First-principles data

When monoclinic Cd₄SeTe₅Zn₂ (space group Cm) is calculated with WC (remark: doubtful: it includes the strain energy of another functional's geometry), the mixing enthalpy with respect to Cm Cd₆Te₅Se and Cm Zn₆Te₅Se is 6.434 meV per atom.